Simulation summary

platinum indium germanide (PtIn₆Ge₂) (space group P6̄2m); DFT (r2SCAN); average Bader volume per Pt atom: 24.6 Å³; average Bader volume per In atom: 21.7 Å³; average Bader volume per Ge atom: 24.2 Å³
potassium zinc tin telluride (KZnSnTe₃) (space group P2₁/m); r2SCAN+rVV10; average Bader volume per K atom: 22.6 Å³; average Bader volume per Zn atom: 15.9 Å³; average Bader volume per Sn atom: 22.8 Å³; average Bader volume per Te atom: 44.7 Å³
Sm3OsO7 (space group Cmcm); DFT (r2SCAN); average Bader volume per Sm atom: 15.2 Å³; average Bader volume per Os atom: 10.7 Å³; average Bader volume per O atom: 13.2 Å³
copper gold chloride (Cu₂AuCl₆) (space group C2/c); r2SCAN+U+rVV10; average Bader volume per Cu atom: 13.3 Å³; average Bader volume per Au atom: 19.3 Å³; average Bader volume per Cl atom: 26.5 Å³